Simulation summary

CdZnO2 [I41/amd]
functional: r²SCAN
a: 4.580 Å
lattice constant c: 8.827 Å
density ρ: 7.526 g/cm3
average nearest-neighbor distance ⟨dNN⟩: 2.096 Å

cryolite-type sodium hexafluorogallate, electrons
functional: r2SCAN with spin–orbit coupling
Seebeck coefficient (1e+18 cm⁻³ doping, 600 K): -511 μV K⁻¹
Seebeck coefficient (1e+19 cm⁻³ doping, 600 K): -315 μV K⁻¹
Seebeck coefficient (1e+20 cm⁻³ doping, 600 K): -137 μV K⁻¹

SrMoF6 [No. 2]
functional: HSE06
computed direct gap Eg^dir: 2.40 eV

Rb2CuInCl6 [No. 225]
functional: r2SCAN+rVV10
principal EFG component Vzz at the Rb site: 0.00 ×10²¹ V/m²
principal EFG component Vzz at the Cu site: 0.00 ×10²¹ V/m²
principal EFG component Vzz at the In site: 0.00 ×10²¹ V/m²
principal EFG component Vzz at the Cl site: 14.3 ×10²¹ V/m²
chlorine electric field gradient (EFG) asymmetry parameter: 0.00
Cl quadrupolar coupling constant CQ (absolute value): 28.2 MHz

lithium yttrium polyphosphate (LiYP4O12) [No. 15]
functional: r²SCAN
root mean square displacement (RMSD) of P along the crystallographic a axis at 298 K: 0.072 Å
square root of the b-axis mean-square displacement of P at 298 K: 0.076 Å
rms displacement of P along c at 298 K: 0.079 Å
root mean square displacement (RMSD) of O along the crystallographic a axis at 298 K: 0.099 Å
square root of the b-axis mean-square displacement of O at 298 K: 0.098 Å
rms displacement of O along c at 298 K: 0.100 Å

Ba2Ag4SnGe3 [P-4m2]
functional: r²SCAN
density of states at the Fermi level: 0.44 per eV per atom

C8H12N2O4S2Zn [P21]
functional: r2SCAN+rVV10
∂Eg/∂p: -58.1 meV/GPa
computed band-gap deformation potential dE_g/d ln V: 1.07 eV
computed derivative of the smallest direct gap with respect to ln V: 1.19 eV
modulus of hydrostatic compression: 18.5 GPa

PbNpBr6 [No. 12]
functional: r2SCAN+rVV10
hole effective mass along a direction 3° from [101]: 0.65 m_e
hole effective mass along the b axis: 4.4 m_e
hole effective mass along a direction 2° from [10−1]: 9.5 m_e

Nb2AuB2 [Cmmm]
functional: r²SCAN
mean ε2 over 800–2500 nm (interband only, no Drude term): 30

YNi4As2 [No. 136]
functional: r²SCAN
mean Bader charge on yttrium atoms: 1.72 e
mean Bader charge on nickel atoms: -0.05 e
mean Bader charge on arsenic atoms: -0.75 e

Ti2VCN2 [No. 44]
functional: r²SCAN
mean density of states in a window of roughly ±0.2 eV centred on EF: 0.455 states/eV per atom
directionally averaged bare plasma frequency: 5.369 eV
directionally averaged resistivity–mean free path product: 8.233 10⁻¹⁶ Ω m²

Mg3FeSi2O8 [Pmc21]
functional: r2SCAN+U
largest phonon frequency in the Brillouin zone: 1059 1/cm
highest zone-center longitudinal optical phonon frequency: 1059 1/cm
first moment of the normalized phonon density of states: 454 1/cm
Debye temperature θD from the average phonon frequency: 871 K
largest frequency gap in the phonon band structure: 184 1/cm
zero-point energy correction: 84.5 meV per atom

(001) BaP8 surface [No. 2], outermost layer P, subsurface P and BaP
functional: r²SCAN
work function φ: 4.61 eV

YNiAl [No. 57]
functional: r²SCAN
principal EFG component Vzz at the Y site: -4.13 ×10²¹ V/m²
yttrium electric field gradient (EFG) asymmetry parameter: 0.58
principal EFG component Vzz at the Ni site: -1.53 ×10²¹ V/m²
nickel electric field gradient (EFG) asymmetry parameter: 0.63
Ni quadrupolar coupling constant CQ (absolute value): 5.98 MHz
frequency of the uppermost Ni NQR line: 3.18 MHz

Ag2AlGaO4 [R-3m], 1 + 1 superlattice
functional: PBEsol
remark: doubtful
harmonic average of the effective mass of holes over crystal directions: 0.714 m_e

Ca2Co5B4 [Fmmm]
functional: r²SCAN
real part of the dielectric function at 633 nm: 1.1
dielectric loss factor ε″ at 633 nm wavelength: 16

I41md NbAs(001) on Fd-3m TiW(100) [bcc (100)]
functional: r2SCAN+rVV10
shortest interatomic distance across the interface: 2.33 Å

Ba4AgGa3 [Pmm2]
functional: r²SCAN
⟨V_Bader⟩(Ba): 34.1 Å³
⟨V_Bader⟩(Ag): 36.5 Å³
⟨V_Bader⟩(Ga): 36.2 Å³

glassy Zr13.5La12.3Mg9.5Hf4.4O53N7.2
functional: r2SCAN+rVV10
remark: a learned potential made the glass; this method failed its lab check; its conductivities tend to be low
thermal conductivity (Allen-Feldman, 100 K): 0.406 W/mK
thermal conductivity (Allen-Feldman, 150 K): 0.569 W/mK
thermal conductivity (Allen-Feldman, 200 K): 0.684 W/mK
thermal conductivity (Allen-Feldman, 250 K): 0.763 W/mK
thermal conductivity (Allen-Feldman, 400 K): 0.881 W/mK
thermal conductivity (Allen-Feldman, 500 K): 0.916 W/mK

FrPd2O3 [No. 166]
functional: r2SCAN shifted to the HSE06 gap
computed E_onset − Eg: 0.28 eV
optical absorption edge at 10 μm⁻¹ (direct transitions only): 2.77 eV
direct absorption coefficient at 589 nm: 0.00 per μm
ideal solar cell efficiency for a 0.5 μm thick absorber with direct absorption only: 13.0 %

Ni6Al5Pb [No. 65]
functional: HSE06
E_f: -0.50 eV/atom

GaAl2P3 [No. 9]
functional: r2SCAN with spin–orbit coupling
thermopower S (undoped, best-conducting direction, 900 K): -240 μV K⁻¹
S (undoped, second-best conducting axis, 900 K): -216 μV K⁻¹
intrinsic thermopower along the third most conductive direction at 900 K: -186 μV K⁻¹

BiTa7O19 [No. 188], Ta_i, in the growth environment that most promotes this defect
functional: r2SCAN with HSE06 band edges
remark: further charges may be stable
formation energy with the Fermi level at midgap: -0.02 eV

BaPtSnSi2 [No. 107]
functional: r²SCAN
interband ε2 at 0.5 eV: 45
interband ε2 at 0.75 eV: 28
interband ε2 at 1 eV: 26
interband ε2 at 1.25 eV: 25
interband ε2 at 1.5 eV: 15
interband ε2 at 2 eV: 16